r2SCAN run on Al₃InBa in I4mm finished: fraction of incident solar radiation absorbed by a flat surface = 40 %, −ε′/ε″ (250 nm) = 1.32, reflectance at 250 nm = 66 %, visible light transmission (VLT) at 10 nm film thickness = 13 %, reflectance difference between polarizations at 250 nm = 4 points, intermediate principal plasma energy normalized to the largest = 1
PET-OMat-S (machine-learned potential) run on ZrHf₂CN₂ in P3m1 finished: lowest zone-center optical phonon frequency (negative if imaginary) = 93.10 cm⁻¹
r2SCAN+D3(BJ) run on ordered Cd₀.₅Hg₀.₅S₀.₅Se₀.₅ in P3m1 finished: hole effective mass mh* harmonically averaged over directions = 0.126 m_e
r2SCAN run on NaInSe2 in R-3m finished: mass per unit volume = 5.10 g/cc, ΔE vs. competing phases = -45 meV atom⁻¹, E_coh = 3.14 eV/atom
r2SCAN run on Hf6OsSb2 in P-62m finished: modulus of elasticity in shear = 62 GPa, Young's modulus = 162 GPa
r2SCAN run on Li₂SiB₂O₆ in Fdd2 finished: E_f = -2.66 eV/atom
r2SCAN+rVV10 run on BaSiOS₂ in Ama2 finished: mass per unit volume = 3.46 g/cc, E_coh = 5.41 eV/atom
r2SCAN run on AlLiRb₂F₆ in R3̄m finished: cell volume per atom = 13.7 Å³/atom
LDA run on rock-salt CaS, +0.75% biaxial strain in the (001) plane finished: hole effective mass mh* harmonically averaged over directions = 0.455 m_e, strain-induced change in total energy = 1.278 meV atom⁻¹, mean in-plane stress σ∥ (positive = tensile) = 1.236 GPa
PBEsol run on ZnO in F4̄3m finished: K0 = 145 GPa [lab value: ZnO (wurtzite, P63mc): bulk modulus 139 GPa (low-temperature limit)]
HSEsol run on SrGe₂Cl₄ in P3̄m1 finished: theoretical minimum direct band gap = 0.59 eV, mass per unit volume = 2.81 g/cc, ΔE vs. competing phases = 81 meV atom⁻¹
r2SCAN run on BiTiLu in I4/mmm finished: mass per unit volume = 9.87 g/cc, ΔE vs. competing phases = 104 meV atom⁻¹, E_coh = 4.27 eV/atom, density of states at the Fermi energy = 0.43 per eV per atom
SevenNet-0 (machine-learned potential) run on B₂NP in I4̄2d, +1% biaxial strain in the (110) plane finished: cell volume per atom = 8.5 Å³/atom
RPBE run on silver subfluoride (Ag₂F), +1% uniaxial strain along [1-100] finished: near-Fermi-level density of states (DOS, window half-width ≈ 0.2 eV) = 0.132 states/eV per atom, intraband plasma frequency ωp (isotropic average) = 4.394 eV, bulk resistivity × MFP, directional mean = 25.10 10⁻¹⁶ Ω m², strain-induced change in total energy = 0.152 meV atom⁻¹, axial stress under uniaxial loading (tensile positive) = 0.351 GPa
PBE+D3(BJ) run on 3C-SiC in F-43m finished: average electron effective mass = 0.28 m_e [lab value: electron mass 0.31 m_e (zincblende)]
r2SCAN+rVV10 run on Bi₂CdK₄ in R3̄m finished: cell volume per atom = 45.8 Å³/atom
LDA run on Pb₃S₂Se in P3̄m1, +1.6% biaxial strain in the (0001) plane finished: strain-induced change in total energy = 3.186 meV atom⁻¹, mean in-plane stress σ∥ (positive = tensile) = 1.271 GPa
PBEsol, with HSE06's band energies run on SmLiS₂ in R3̄m, carriers: both finished: τm (holes) = 10 fs, magnitude of the thermoelectric power α for hole doping of 10¹⁸ cm⁻³ within that model = 500 μV K⁻¹, acoustic-phonon contribution to the hole resistivity, to the nearest 5% = 5 %, hole density-of-states effective mass (HSE06 bands) = 1.73 m_e, ambipolar charge-carrier mobility (μ_amb) = 32 cm²/Vs
r2SCAN+rVV10 run on NaCuMn2O6 in P63/mcm finished: modulus of elasticity in shear = 36 GPa, Young's modulus = 93 GPa
r2SCAN run on double perovskite TaInSr₂O₆ finished: mass per unit volume = 7.01 g/cc, ΔE vs. competing phases = -42 meV atom⁻¹, E_coh = 6.08 eV/atom
r2SCAN+rVV10, with polar phonons by Feynman's polaron run on Ag₂BaS₂ in P3̄m1 finished: large-polaron mass m_pol (electrons) = 0.241 m_e, m_pol* (large hole polaron) = 0.935 m_e
r2SCAN run on stannite-type InZn₂CuSe₄, V_Se⁰ center, 32-atom cell finished: theoretical maximum bandgap in the neighbourhood of the Fermi energy = 0.994 eV, theoretical HOMO-LUMO gap = 0.994 eV
r2SCAN run on MoTaSr₂O₆ in I4/m finished: theoretical minimum direct band gap = 1.12 eV
r2SCAN+rVV10 run on MgBaGe in P4/nmm finished: net magnetization = 0.00 μ_B/atom
PBE run on AuY in Pnma finished: theoretical bandgap energy = 0.00 eV
LDA run on AlAgRuPt in I4̄m2, on the lattice of TiRuAgAl finished: near-Fermi-level density of states (DOS, window half-width ≈ 0.2 eV) = 1.052 states/eV per atom, avg. Fermi velocity vF = 3.202 10⁵ m/s
r2SCAN run on Sn₂Li₁₇Ge in R3̄m finished: mass per unit volume = 1.98 g/cc, ΔE vs. competing phases = 26 meV atom⁻¹, E_coh = 2.12 eV/atom, density of states at the Fermi energy = 0.22 per eV per atom
GW (G0W0 from PBE) run on BN in Fmm2 finished: theoretical bandgap energy = 5.03 eV [lab value: BN (phase not stated): band gap 6.4 eV (300 K, indirect)]
r2SCAN run on Ta₃CP in Cmcm finished: modulus of elasticity in shear = 118 GPa, Young's modulus = 309 GPa
HSE06 run on Tl₅O₂Cl in Pm finished: net magnetization = 0.00 μ_B/atom
r2SCAN run on Mg2Zr6Pt in I4/mmm finished: mass per unit volume = 6.61 g/cc, ΔE vs. competing phases = 60 meV atom⁻¹, E_coh = 5.04 eV/atom, density of states at the Fermi energy = 0.86 per eV per atom
HSE06 run on AuRb in P6₃/mmc finished: theoretical bandgap energy = 0.00 eV